Simulation summary

1. 78SiO2-12.2P2O5-5.5B2O3-4.3Al2O3 glass (mol%): r2SCAN+rVV10 (remark: a learned potential made the glass) mean Born charge (Al) 2.72 e, mean Born charge (B) 2.27 e, mean Born charge (O) -1.57 e, mean Born charge (P) 3.42 e, mean Born charge (Si) 3.27 e
2. rhombohedral NaCmPo2 in R-3m: r2SCAN+rVV10 electron density of states mass 1.3 m_e, effective density of conduction states at 300 K 3.8e+19 per cm³, distance to the next conduction band of its spin 0.01 eV, hole mass 0.60 m_e, hole density of states mass 0.94 m_e, effective density of valence states at 300 K 2.3e+19 per cm³
3. monoclinic SrYScTe4 in P2/m, negative charge carriers (e⁻): r2SCAN + SOC (remark: The undoped crystal's own electrons and holes change the coefficient by 10 μV/K or more up to 10¹⁸ per cm³ at 600 K and up to 10¹⁹ at 900 K, and the second set's often at heavier doping and lower temperature too. Those values hang on the gap, and on giving electrons and holes the same relaxation time. r2SCAN usually makes a gap too narrow. HSE06 gives these bands a gap of 0.73 eV) highest power factor over relaxation time (300 K) 6.8 ×10¹⁰ W/(m K² s), highest power factor over relaxation time (600 K) 23 ×10¹⁰ W/(m K² s), highest power factor over relaxation time (900 K) 41 ×10¹⁰ W/(m K² s)
4. HfMo2(110) deposited on orthorhombic BiVO4(010): r2SCAN+rVV10 with HSE06 band edges (remark: this method failed a lab check: a barrier's change between two metals on one substrate) electron barrier 0.359 eV, hole barrier 3.19 eV
5. trigonal Sr2LaFe3O9 in P-3m1: r2SCAN+U energy above hull 2 meV/atom, density 5.96 g/cm³
6. rhombohedral K2SrCr2O8 in R-3m: GW (G₀W₀@r2SCAN) calculated least direct gap 5.69 eV, quasiparticle weight at valence top 0.75, quasiparticle weight at conduction bottom 0.76, calculated band gap with spin-orbit coupling 5.49 eV, calculated least direct gap with spin-orbit coupling 5.68 eV
7. RhSbTe4 in P2/m: r2SCAN+rVV10 field gradient Vzz (Rh) -1.54 ×10²¹ V/m², field gradient's asymmetry (Rh) 0.43, field gradient Vzz (Sb) 6.98 ×10²¹ V/m², field gradient's asymmetry (Sb) 0.78, quadrupole coupling size (Sb) 91.6 MHz, highest NQR line (Sb) 25.1 MHz
8. monoclinic Mn(SeO3)2 in P21/c, T = 600 K: r2SCAN+U frequency below which heat is carried (50%) 54 cm-1, frequency below which heat is carried (90%) 146 cm-1
9. tetragonal BaNi5InP2 in P4/mmm: r2SCAN elastic constant (C11) 164 GPa, elastic constant (C12) 0.3 GPa, elastic constant (C13) 96.6 GPa, elastic constant (C33) 123 GPa, elastic constant (C44) 55.4 GPa, elastic constant (C66) 14.0 GPa
10. Cd2Zn2S3Se in Cmm2, +3.6% uniaxial strain along [010]: r2SCAN0 calculated smallest direct gap 3.100 eV
11. Cr3Ga/ZnO(0001) stack: r2SCAN with HSE06 band edges (remark: this method failed its lab check) electron barrier -1.21 eV, hole barrier 3.71 eV
12. monoclinic MnV2Se4 in C2/m: r2SCAN rms displacement at 298 K (Mn, a) 0.097 Å, rms displacement at 298 K (Mn, b) 0.105 Å, rms displacement at 298 K (Mn, c) 0.106 Å, rms displacement at 298 K (V, a) 0.083 Å, rms displacement at 298 K (V, b) 0.078 Å, rms displacement at 298 K (V, c) 0.076 Å
13. triclinic Pb7Bi4Te13 in P-1, temperature: 600, carriers: electrons, doping: 19: AMSET, without screening, in r2SCAN with spin-orbit coupling Seebeck coefficient with 10¹⁹ electrons per cm³ at 600 K by AMSET -257 μV/K
14. tetragonal BaAg2Sn2 in I4/mmm: r2SCAN states at the Fermi level 0.50 per eV per atom
15. CuIn3Ga3Ge2 in P-62m: r2SCAN colour CIELAB (L*) 93, colour CIELAB (a*) -1, colour CIELAB (b*) 0.00, colour CIELAB (C*) 1
16. rhombohedral Cs3VF6 in R-3m: HSE06 sizes of the largest moments within atomic spheres (V) 1.55 μB
17. monoclinic Ti8AlSb2 in C2/m: PBEsol density of states within about 0.4 eV of the Fermi level 1.103 states/eV per atom, shear modulus (Hill average) 32.24 GPa, Young's modulus (Hill average) 88.36 GPa, Poisson's ratio (Hill average) 0.370, longitudinal speed of sound in a polycrystal 5.229 km/s, transverse speed of sound in a polycrystal 2.374 km/s
18. monoclinic Ba5Si8O21 in C2/c, missing oxygen atom, 8f site at (0.2, 0.39, 0.65): HSE06 (remark: further charges may be stable; The perfect crystal gains by a distortion that a defect or a carrier set off in another calculation, so it is probably unstable at 0 K, and these numbers are for the undistorted form) transition level above valence band (+2/0) 1.95 eV, transition level below conduction band (+2/0) 4.37 eV
19. AgCu3 in P4/mmm, (110) surface, 5.7 Å film: HSE06 work function 4.4 eV
20. cubic Rb2SnI6 in Fm-3m, hole-type charge carriers: HSE06 + SOC Seebeck coefficient at 600 K (doping 1e+18 per cm³) 525 μV/K, Seebeck coefficient at 600 K (doping 1e+19 per cm³) 437 μV/K, Seebeck coefficient at 600 K (doping 1e+20 per cm³) 249 μV/K, Seebeck coefficient at 600 K (doping 1e+21 per cm³) 107 μV/K
21. Ge21S79 glass: a learned potential density 2.269 g/cm³, number density 33.672 atoms/nm³, mean coordination 2.426
22. rhombohedral InGa2Ge in R-3m: r2SCAN electrons per atom (filled shells, Ga 4p) 1.9, band centre from the Fermi level (filled shells, Ga 4p) -3.83 eV, electrons per atom (filled shells, Ge 4s) 1.3, band centre from the Fermi level (filled shells, Ge 4s) -8.35 eV, electrons per atom (filled shells, Ge 4p) 2.7, band centre from the Fermi level (filled shells, Ge 4p) -3.36 eV
23. orthorhombic YFeSi(101) in Pnma: RPBE adsorption energy of N by RPBE -1.36 eV
24. kagome FeSn in P6/mmm: r2SCAN+DMFT at 600 K with a fixed double counting magnetic ions' share of the states at the poorer edge of the gap by DMFT, taken as 0 if there is no gap or a wide band sets it 0.00 %, mean lasting moment of the Fe atoms by DMFT 1.53 μB
25. rhombohedral BTeF in R3m: HSE06+BSE binding energy of the lowest direct exciton 0.468 eV, energy of the lowest bright exciton 2.938 eV, refractive index at 589 nm with excitons 3.009
26. tetragonal Sr2MgWO6 in I4/m, aluminum substituting for magnesium, optimal growth conditions for forming the defect: r2SCAN with HSE06 band edges (remark: further charges may be stable) formation energy with Fermi level at valence band top (charge +1) -3.51 eV, formation energy with Fermi level at valence band top (charge 0) 0.33 eV
27. tetragonal Hf3Os4Ga2 in I4/mmm: r2SCAN volume 16 Å³ per atom
28. LaFe2Ga8 in Pbam: r2SCAN volume 17 Å³ per atom
29. hexagonal RbY2InSe4 in P-6m2: r2SCAN + SOC r2SCAN gap with the coupling 1.56 eV
30. Y3PdZn2 in P4/mmm: r2SCAN (remark: metallic, and in good metals electrons carry most of the heat) electronic thermal conductivity by Wiedemann Franz at 300 K 21 W/(m K), bulk over shear modulus 2.03, longitudinal sound speed 4.41 km/s, transverse sound speed 2.41 km/s, mean sound speed 2.68 km/s, Debye temperature 284 K, minimum lattice thermal conductivity 0.65 W/(m K)
31. KF(100)/TiO2(112) [I41/amd] stack: r2SCAN+rVV10 work of separation 0.363 J/m², shortest distance across 2.63 Å, interface dipole -0.798 eV
32. monoclinic C8H24In2N2 in P21/c: LDA volume 8 Å³ per atom